{"formula": "LaSrSeS", "sg": "R3m", "xc": "r2SCAN+rVV10", "states at the Fermi level [per eV per atom]": 0.43}
{"formula": "AlMg2AgSe4", "sg": "I-42m", "case": "Sc_Mg defect", "xc": "r2SCAN+rVV10 with HSE06 band edges", "remark": "further charges may be stable", "emission width at 300 K (hole capture at charge 0) [eV]": 0.30}
{"formula": "MoLa2O6", "sg": "I41/acd", "case": "CB electrons", "xc": "r2SCAN + spin-orbit coupling", "Seebeck coefficient at 300 K (doping 1e+18 per cm³) [μV/K]": -658, "Seebeck coefficient at 300 K (doping 1e+19 per cm³) [μV/K]": -460, "Seebeck coefficient at 300 K (doping 1e+20 per cm³) [μV/K]": -262, "Seebeck coefficient at 300 K (doping 1e+21 per cm³) [μV/K]": -69}
{"formula": "SrBa2SeO6", "sg": "Fm-3m", "xc": "r2SCAN", "highest phonon frequency [cm-1]": 725, "mean phonon frequency [cm-1]": 313, "Debye temperature of the mean phonon frequency [K]": 600, "widest phonon gap [cm-1]": 119, "zero point energy [meV/atom]": 58.2, "isochoric specific heat at 298 K [J/(g K)]": 0.371}
{"formula": "AgPd12Ti3", "sg": "P4/mmm", "xc": "r2SCAN", "interband ε2 (3 eV)": 24, "interband ε2 (5 eV)": 6.1}
{"formula": "TiPbRa2O6", "sg": "Fm-3m", "xc": "r2SCAN", "formation energy [eV/atom]": -2.57}
{"formula": "Ir5W3", "sg": "Cmmm", "xc": "r2SCAN", "interband ε2 (3 eV)": 28, "interband ε2 (5 eV)": 15}
{"formula": "PdYGe3", "sg": "P2/m", "xc": "r2SCAN", "field gradient Vzz (Y) [×10²¹ V/m²]": 1.25, "field gradient's asymmetry (Y)": 0.21, "field gradient Vzz (Pd) [×10²¹ V/m²]": -4.71, "field gradient's asymmetry (Pd)": 0.37, "quadrupole coupling size (Pd) [MHz]": 75.1, "highest NQR line (Pd) [MHz]": 22.0}
{"formula": "KAuO2", "sg": "Pmmm", "case": "(011) surface, ending in O over KAu, from the bulk band edges", "xc": "HSE06", "surface ionization energy [eV]": 6.03}
{"formula": "In2GeTe", "sg": "I-42d", "case": "CB electrons", "xc": "HSE06 + spin-orbit coupling", "highest power factor over relaxation time (300 K) [×10¹⁰ W/(m K² s)]": 0.65, "highest power factor over relaxation time (600 K) [×10¹⁰ W/(m K² s)]": 1.8, "highest power factor over relaxation time (900 K) [×10¹⁰ W/(m K² s)]": 4.3}
{"formula": "LaY7O12", "sg": "C2/c", "case": "Cl on O's site, site 8f at 0.13 0.36 0.03, in the growth that favours it most", "xc": "r2SCAN with HSE06 band edges", "formation energy with Fermi level at valence band top (charge +1) [eV]": -2.21, "formation energy with Fermi level at valence band top (charge -1) [eV]": 7.63}
{"formula": "Fe8B3C", "sg": "P422", "xc": "r2SCAN", "remark": "without LO-TO splitting", "highest zone-center phonon [cm-1]": 579}
{"formula": "CrNa2CsO4", "sg": "I-42m", "xc": "r2SCAN+U", "mean Bader charge (Cs) [e]": 0.84, "mean Bader charge (Na) [e]": 0.88, "mean Bader charge (Cr) [e]": 2.07, "mean Bader charge (O) [e]": -1.17}
{"formula": "Zn8PdIr2", "sg": "Immm", "xc": "r2SCAN", "absorption of a small sphere in water (400 to 700 nm) [μm²/μm³]": 18, "absorption of a small sphere in water (700 to 1350 nm) [μm²/μm³]": 5.0}
{"formula": "ZnW4V5", "sg": "P4/mmm", "xc": "r2SCAN", "electrons per atom (filled shells, V 3d)": 4.0, "band centre from the Fermi level (filled shells, V 3d) [eV]": -1.62, "electrons per atom (filled shells, W 5d)": 5.1, "band centre from the Fermi level (filled shells, W 5d) [eV]": -2.22, "electrons per atom (filled shells, Zn 3d)": 9.9, "band centre from the Fermi level (filled shells, Zn 3d) [eV]": -7.14}
{"formula": "Re6Se7I4", "sg": "R3c", "case": "Se vacancy, site 18b at 0.07 0.37 0.17", "xc": "r2SCAN+rVV10 with HSE06 band edges", "transition level above valence band (+1/0) [eV]": 0.28, "transition level below conduction band (+1/0) [eV]": 2.21, "transition level above valence band (0/-1) [eV]": 2.14, "transition level below conduction band (0/-1) [eV]": 0.35}
{"formula": "Zn2Rh2CoFeTa2", "sg": "P-4m2", "xc": "r2SCAN", "quadrupole coupling size (Zn) [MHz]": 1.26, "highest NQR line (Zn) [MHz]": 0.377}
{"formula": "BeLi2SiTe4", "sg": "I-4", "xc": "HSE06", "volume [Å³/atom]": 27.2}
{"formula": "CaB4S7", "sg": "Pmn21", "case": "Fe_Ca defect", "xc": "r2SCAN with HSE06 band edges", "emission width at 300 K (hole capture at charge -1) [eV]": 0.36}
{"formula": "PbAlO3", "sg": "P-31m", "xc": "TASK", "computed band gap [eV]": 0.97}
{"formula": "PbSnLi8O8", "sg": "Amm2", "xc": "MACE-MPA-0 (machine-learned potential)", "lowest optical phonon at the zone centre (negative if imaginary) [cm⁻¹]": 92.65}
{"formula": "Mg5La", "sg": "P6/mmm", "xc": "r2SCAN", "width of hyperbolic range [eV]": 0.00, "mean interband ε2 from 800 to 2500 nm": 45}
{"formula": "In2LiAsS2", "sg": "I-4m2", "xc": "a photovoltaic cell's simulation (drift-diffusion, with HSE06's gap and AMSET on r2SCAN's bands)", "cell efficiency under the laser at 405 nm [%]": 31.8, "fill factor under the laser at 405 nm [%]": 85, "short-circuit current per watt under the laser at 405 nm [mA/W]": 325, "open-circuit voltage under the laser at 405 nm [V]": 1.15}
{"formula": "PdMg6O8", "sg": "Fm-3m", "case": "O vacancy hopping, ion charge: -2, path: the easiest", "xc": "r2SCAN on a learned potential's paths", "migration barrier [eV]": 1.99}